DFT results

amorphous Ge23Sb6Se47S24; r²SCAN+rVV10 (remark: a learned potential made the glass); specific heat capacity in the harmonic approximation at 500 K 0.352 J/g·K; specific heat capacity in the harmonic approximation at 600 K 0.355 J/g·K
glassy Bi0.21Si0.1Te0.69O1.895; r²SCAN+rVV10 (remark: a learned potential made the glass); specific heat capacity in the harmonic approximation at 100 K 0.173 J/g·K; specific heat capacity in the harmonic approximation at 150 K 0.235 J/g·K; specific heat capacity in the harmonic approximation at 200 K 0.281 J/g·K; specific heat capacity in the harmonic approximation at 250 K 0.315 J/g·K; specific heat capacity in the harmonic approximation at room temperature 0.340 J/g·K; specific heat capacity in the harmonic approximation at 400 K 0.374 J/g·K
glassy Si0.8La0.15Zr0.05OxNy (N/(N+O) = 0.35); r²SCAN+rVV10 (remark: a learned potential made the glass); specific heat capacity in the harmonic approximation at 500 K 0.723 J/g·K; specific heat capacity in the harmonic approximation at 600 K 0.768 J/g·K
amorphous Fe30Ni30Co28Zr12; DFT (r2SCAN) (remark: a learned potential made the glass); specific heat capacity in the harmonic approximation at 100 K 0.235 J/g·K; specific heat capacity in the harmonic approximation at 150 K 0.309 J/g·K; specific heat capacity in the harmonic approximation at 200 K 0.345 J/g·K; specific heat capacity in the harmonic approximation at 250 K 0.364 J/g·K; specific heat capacity in the harmonic approximation at room temperature 0.376 J/g·K; specific heat capacity in the harmonic approximation at 400 K 0.387 J/g·K
glassy Ge14In20S16Se50; r²SCAN+rVV10 (remark: a learned potential made the glass); specific heat capacity in the harmonic approximation at 500 K 0.313 J/g·K; specific heat capacity in the harmonic approximation at 600 K 0.316 J/g·K
glassy Ge26Sb17Se57; r²SCAN+rVV10 (remark: a learned potential made the glass); specific heat capacity in the harmonic approximation at 100 K 0.213 J/g·K; specific heat capacity in the harmonic approximation at 150 K 0.250 J/g·K; specific heat capacity in the harmonic approximation at 200 K 0.267 J/g·K; specific heat capacity in the harmonic approximation at 250 K 0.276 J/g·K; specific heat capacity in the harmonic approximation at room temperature 0.282 J/g·K; specific heat capacity in the harmonic approximation at 400 K 0.287 J/g·K
glassy As7In16Se77; r²SCAN+rVV10 (remark: a learned potential made the glass); specific heat capacity in the harmonic approximation at 500 K 0.291 J/g·K; specific heat capacity in the harmonic approximation at 600 K 0.292 J/g·K
amorphous Ge34Ga20Te30Se16; r²SCAN+rVV10 (remark: a learned potential made the glass); specific heat capacity in the harmonic approximation at 500 K 0.274 J/g·K; specific heat capacity in the harmonic approximation at 600 K 0.275 J/g·K